orthorhombic WRhPt$_3$Ni (Cmcm) by PBEsol -> unit cell volume (Z = 4) 339.0 Å³